Calculated properties

hybrid DFT (HSE06) gives ZnAl₂SiN₄ [I4̄2m] a calculated band gap E_g of 4.5 eV. DFT-PBEsol predicts that Mn₂Ir [C2/m] has a calculated band gap E_g of 0.0 eV. hybrid DFT (HSE06) gives SrCuAgGeS₃Se [P1] (2 GPa) (remark: doubtful: this method may have relaxed the cell to another structure than the given one) a calculated band gap E_g of 1.7 eV. rVV10 gives CaMgZn₂Al [I4̄m2] a calculated band gap E_g of 0.0 eV. hybrid DFT (HSE06) predicts that SnTi₃C₂Ge₂ [Pmm2] has a calculated band gap E_g of 0.0 eV. PBEsol+DMFT predicts that Mn₃MoO₆ [R3̄] has a calculated band gap E_g of 2.2 eV. HSEsol gives La₃Mg₄Sc [P4/mmm] a calculated band gap E_g of 0.0 eV. r2SCAN+rVV10 gives Pr₂TeS₂ [P3̄m1] (remark: 4f levels left out) a calculated band gap E_g of 1.9 eV. hybrid DFT (HSE06) gives Ba₂Ge₃O₈ [P3̄] a calculated band gap E_g of 5.1 eV. r2SCAN+rVV10 predicts that Rb3NaU3Se8 [C2/m] has a calculated band gap E_g of 0.4 eV. hybrid DFT (HSE06) gives CoCuGe [P4/nmm] a calculated band gap E_g of 0.0 eV. SG4 gives TaNb2 [Cmcm] a calculated band gap E_g of 0.0 eV. hybrid DFT (HSE06) gives Rb₂PbHgCl₆ [R3̄] a calculated band gap E_g of 2.6 eV. evGW0@r2SCAN gives PbSiO4 [Cmmm] a calculated band gap E_g of 1.2 eV. PBEsol+SOC predicts that Rb₂NbSeBr₃Cl₂ [Fmm2] has a calculated band gap E_g of 1.1 eV. HSEsol+SOC predicts that BaHOBr [P6₃mc] (cell parameters taken from SrHOBr) has a calculated band gap E_g of 6.0 eV.